{"compound": "AgCdVO4", "space_group": "Pnma", "method": "r2SCAN", "elastic constant C11 [GPa]": 147, "elastic constant C12 [GPa]": 81.5, "elastic constant C13 [GPa]": 84.0, "elastic constant C22 [GPa]": 154, "elastic constant C23 [GPa]": 82.3, "elastic constant C33 [GPa]": 145}
{"compound": "tetragonal Ca1 F8 Mn1 Zn2", "space_group": "No. 82", "method": "r2SCAN+U", "remark": "elastically unstable", "elastic constant C11 [GPa]": 140, "elastic constant C12 [GPa]": 76.3, "elastic constant C13 [GPa]": 52.7, "elastic constant C33 [GPa]": 128, "elastic constant C44 [GPa]": 15.9, "elastic constant C66 [GPa]": 0.9}
{"compound": "orthorhombic Ga5 Ir6 Mg1", "space_group": "No. 65", "method": "r2SCAN", "elastic constant C11 [GPa]": 375, "elastic constant C12 [GPa]": 163, "elastic constant C13 [GPa]": 167, "elastic constant C22 [GPa]": 376, "elastic constant C23 [GPa]": 166, "elastic constant C33 [GPa]": 367}
{"compound": "monoclinic Ca2 In1 Pt2 Sn3", "space_group": "No. 8", "method": "r2SCAN", "elastic constant C44 [GPa]": 63.0, "elastic constant C55 [GPa]": 34.9, "elastic constant C66 [GPa]": 32.5, "elastic constant C15 [GPa]": 2.2, "elastic constant C25 [GPa]": 1.6, "elastic constant C35 [GPa]": 0.4}
{"compound": "monoclinic C4 Hf8 N3", "space_group": "No. 12", "method": "r2SCAN", "elastic constant C11 [GPa]": 476, "elastic constant C12 [GPa]": 123, "elastic constant C13 [GPa]": 124, "elastic constant C22 [GPa]": 466, "elastic constant C23 [GPa]": 123, "elastic constant C33 [GPa]": 468}
{"compound": "triclinic Cr5 In1 S8", "space_group": "No. 1", "method": "r2SCAN", "elastic constant C11 [GPa]": 126, "elastic constant C12 [GPa]": 33.0, "elastic constant C13 [GPa]": 35.7, "elastic constant C22 [GPa]": 90.3, "elastic constant C23 [GPa]": 39.7, "elastic constant C33 [GPa]": 120}
{"compound": "monoclinic Rb₄P₂S₆·6H₂O", "space_group": "No. 14", "method": "r2SCAN", "elastic constant C44 [GPa]": 8.7, "elastic constant C55 [GPa]": 8.5, "elastic constant C66 [GPa]": 8.8, "elastic constant C15 [GPa]": -0.5, "elastic constant C25 [GPa]": -0.2, "elastic constant C35 [GPa]": 1.3}
{"compound": "TiOF2", "space_group": "C2221", "method": "r2SCAN+rVV10 and r2SCAN", "elastic constant C11 [GPa]": 143, "elastic constant C12 [GPa]": 25.7, "elastic constant C13 [GPa]": 75.2, "elastic constant C22 [GPa]": 54.5, "elastic constant C23 [GPa]": 37.6, "elastic constant C33 [GPa]": 186}
{"compound": "monoclinic Bi1 Te3 Y1", "space_group": "No. 11", "method": "r2SCAN+rVV10", "elastic constant C11 [GPa]": 44.2, "elastic constant C12 [GPa]": 16.1, "elastic constant C13 [GPa]": 17.4, "elastic constant C22 [GPa]": 61.9, "elastic constant C23 [GPa]": 18.0, "elastic constant C33 [GPa]": 46.6}
{"compound": "rhombohedral Ba2 O6 Te1 Ti1", "space_group": "No. 146", "method": "r2SCAN", "elastic constant C11 [GPa]": 137, "elastic constant C12 [GPa]": 58.1, "elastic constant C13 [GPa]": 37.8, "elastic constant C33 [GPa]": 86.2, "elastic constant C44 [GPa]": 17.9, "elastic constant C14 [GPa]": 18.3}
{"compound": "cubic Ge2 Ni7 Zn6", "space_group": "No. 227", "method": "r2SCAN", "elastic constant C11 [GPa]": 196, "elastic constant C12 [GPa]": 140, "elastic constant C44 [GPa]": 94.1}
{"compound": "trigonal Ba1 Bi1 O6 Sb1", "space_group": "No. 163", "method": "r2SCAN", "elastic constant C11 [GPa]": 185, "elastic constant C12 [GPa]": 94.8, "elastic constant C13 [GPa]": 47.4, "elastic constant C33 [GPa]": 93.1, "elastic constant C44 [GPa]": 32.4, "elastic constant C15 [GPa]": 14.0}